First-principles data

GeTa2O6 (No. 9), Ge on the Ta site, site 4a at 0.16 0.25 0.37 by r2SCAN with HSE06 band edges (remark: further charges may be stable) -> no. of unpaired electrons for defect charge +1 0.00, no. of unpaired electrons for defect charge 0 1, no. of unpaired electrons for defect charge -1 0.00
Pb4GeSi7 (No. 156) by LDA (remark: doubtful: it includes the strain energy of another functional's geometry) -> formation energy per atom 0.35 eV per atom
orthorhombic CsCaI3 (Pnma), (010) surface, ending in I over Ca, from the bulk band edges by r2SCAN+rVV10 -> surface ionization potential (IP) 6.44 eV
AlB3P3As (Pm) by HSE12s -> calculated direct band gap 1.199 eV
ZnTe (F-43m), Al on Zn's site next to interstitial H by HSE (remark: shallow levels aren't counted) -> most positive stable net charge 2 e, most negative stable charge state 0 e
BiAlO3 (No. 54) by r²SCAN -> vibrational Helmholtz free energy at 50 K 69 meV atom⁻¹, vibrational Helmholtz free energy at 100 K 67 meV atom⁻¹, vibrational Helmholtz free energy at 200 K 56 meV atom⁻¹, vibrational Helmholtz free energy at 298 K 38 meV atom⁻¹, vibrational Helmholtz free energy at 600 K -52 meV atom⁻¹, vibrational Helmholtz free energy at 1000 K -226 meV atom⁻¹
SbH (No. 12) by r2SCAN+rVV10 -> in-plane me* 0.24 m_e, conduction-band density-of-states effective mass 1.2 m_e, effective density of states for electrons at T = 300 K 3.4e+19 per cm³, ΔE to next CB 1.49 eV, mh* 0.39 m_e, in-plane hole mass 0.26 m_e
α-AgSbS2 (C2/c) by r²SCAN -> NLO coefficient d_powder 0.00 pm/V, largest nonlinear optical coefficient d with fundamental and second harmonic polarised in the same direction 0.00 pm/V